Computed values

We ran r2SCAN+rVV10 on the Mo(100) [Im-3m]/PdGa(100) [P2<sub>1</sub>3] interface and found that its work of separation is 3.61 J/m^2, its d<sub>min</sub> (film–substrate) is 2.58 Å and its Φ(Mo) − Φ(PdGa) is -0.56 eV.
When I4/mcm Pt3Ge(101) on I-42d AgInTe2(001) is calculated with r2SCAN+rVV10 (remark: this method failed a lab check: work of separation), the work of separation is 1.68 J/m^2.
When the Ca(110) [Fm-3m]/HfGe<sub>2</sub>(010) [Cmcm] interface, coincidence cell 2 is calculated with r2SCAN+rVV10, the work of separation is 2.37 J/m^2, the d<sub>min</sub> (film–substrate) is 2.98 Å and the Φ(Ca) − Φ(HfGe<sub>2</sub>) is -2.23 eV.
When the Bi(0001) [R-3m]/Bi<sub>2</sub>Te<sub>3</sub>(0001) [R-3m] interface is calculated with r2SCAN+rVV10 (remark: this method failed a lab check: work of separation), the work of separation is 0.425 J/m^2.